DFT results

According to r2SCAN, EuRu4Sb12 [Im-3] has a shortest Ru–Sb distance of 2.63 angstrom and a shortest Eu–Sb distance of 3.52 angstrom.